{"formula": "CuSn(SO4)2", "sg": "P-1", "xc": "r2SCAN+U", "S–O nearest-neighbor distance [Å]": 1.47, "Cu–O nearest-neighbor distance [Å]": 1.98, "Sn–O nearest-neighbor distance [Å]": 2.72}
{"formula": "Al3B2As5 (100) surface", "sg": "Imm2", "case": "3.7 Å thick layer", "xc": "PBEsol+D3", "surface ionization energy [eV]": 5.34}
{"formula": "PrRu3B2", "sg": "P6/mmm", "xc": "r²SCAN", "critical temperature T_c (Coulomb pseudopotential μ* = 0.10, 4f moments excluded) [K]": 4.1, "critical temperature T_c (Coulomb pseudopotential μ* = 0.16, 4f moments excluded) [K]": 1.9}
{"formula": "Ca2Pd2Ag", "sg": "Immm", "case": "(101) surface, ending in half a plane of Ag over Ca", "xc": "r²SCAN", "surface energy γ [J/m²]": 0.97}